compound; symmetry; functional; remark; result
Sr₂ZnH₆; P3̄m1, No. 164; PBEsol; -; cell volume V (Z = 1) 99.28 Å³
CaAgBi; P-6m2; GAM; doubtful: it relaxed to a cell whose proportions differ from the given one's by over 8%; unit-cell volume (9 atoms) 261.3 Å³
Zr₂Zn₂Sn; Immm, No. 71; r2SCAN; -; "cell volume (Z = 2) 191.5 Å³; volume per atom 19.15 Å³"
ordered Mg₀.₅Zn₀.₅Se; P6₃mc, No. 186; PBE; -; "unit cell volume 202.0 Å³; number of atoms in the cell 8; volume per atom 25.25 Å³"
ordered Zn₀.₂₅Hg₀.₇₅Se; P4̄3m, No. 215; PBEsol; -; volume of the unit cell (8 atoms) 217.6 Å³
Sr6Ni3O11; Immm; r2SCAN; -; "unit cell volume 531.2 Å³; number of formula units Z 2"
delta-CaTeO₃; -; r²SCAN+rVV10; -; "unit-cell volume 672.0 Å³; number of atoms in the cell 40; volume per atom 16.80 Å³"
Zr₄Cd; C2/m, No. 12; r2SCAN; -; "unit cell volume 227.9 Å³; number of formula units Z 2; volume per atom 22.79 Å³"
Bi2FeTe4; Pnma; r2SCAN; -; "cell volume V 894.9 Å³; number of formula units Z 4"
CdZnSeTe; R3m; Stillinger-Weber (force field); -; "cell volume (hexagonal axes) 336.9 Å³; number of formula units Z 3; volume per atom 28.07 Å³"
Y₃Ge₂F; P4̄m2, No. 115; PBE; -; unit cell volume (6 atoms) 144.7 Å³
Cu₆Ga₄S₉; Cm, No. 8; r2SCAN; -; conventional cell volume (38 atoms) 682.9 Å³
Ag2CaBr4; C2/m; PET-OMAD-S (machine-learned potential); -; "unit cell volume 403.6 Å³; number of atoms in the cell 14"
Pt₃SSe₂Te₃; Cm, No. 8; r²SCAN+rVV10; -; cell volume (18 atoms) 399.2 Å³
Mn₂Fe₅Co; P6̄m2, No. 187; r2SCAN; doubtful; "volume of the unit cell (Z = 1) 101.2 Å³; volume per atom 12.65 Å³"
Zn₂(BO₃)(OH); P2₁, No. 4; r2SCAN; -; "unit-cell volume 188.0 Å³; number of atoms in the cell 16"
CuBC4N4; P-43m; PBEsol; -; "volume of the unit cell 155.1 Å³; number of formula units Z 1"
ordered CdSnSb₀.₅P₁.₅; C2, No. 5; r²SCAN+rVV10; -; "unit-cell volume 436.2 Å³; number of atoms in the cell 16"
YNi₄Sn; Cmmm, No. 65; r2SCAN; -; "volume of the unit cell 179.9 Å³; number of formula units Z 2"
LuZrSi₂; Amm2, No. 38; r2SCAN; -; "conventional cell volume 148.9 Å³; number of formula units Z 2; volume per atom 18.61 Å³"
Al2Ga3NP4; C2; r2SCAN; -; unit cell volume (20 atoms) 359.8 Å³
TiAl3-type VPt₃; -; r2SCAN; -; "volume of the unit cell 118.1 Å³; number of atoms in the cell 8"
ZrPtGa₅; P4/mmm, No. 123; r2SCAN; -; unit cell volume (7 atoms) 121.3 Å³
Y₃InN₄; R3̄m, No. 166; r2SCAN; -; unit cell volume (hexagonal axes, 24 atoms) 339.3 Å³
In2Se3; Cm; rVV10; -; "cell volume V 271.4 Å³; number of formula units Z 2; volume per atom 27.14 Å³"
Li₂MgCrRe₂B₆P₁₂; Cm, No. 8; r2SCAN; -; "unit cell volume 648.0 Å³; number of atoms in the cell 48"
chalcopyrite AgInS2; I-42d; PBE; -; "cell volume (Z = 4) 404.0 Å³; volume per atom 25.25 Å³"
Fe₂AlS₂; I4/mmm, No. 139; PET-OMat-S (machine-learned potential); -; "unit-cell volume 161.5 Å³; number of atoms in the cell 10"
orthorhombic GdFeO₃; -; PBE+U; -; "unit cell volume 236.8 Å³; number of atoms in the cell 20; volume per atom 11.84 Å³"
ordered Zr₀.₂₅Ti₀.₇₅C; Pm3̄m, No. 221; r2SCAN; -; unit cell volume (8 atoms) 87.60 Å³
rock salt KBr; Fm3̄m, No. 225; PBE; -; cell volume (8 atoms) 301.9 Å³
beta-FeSe; P4/nmm, No. 129; r²SCAN+D4; -; "unit cell volume 85.40 Å³; number of formula units Z 2; volume per atom 21.35 Å³"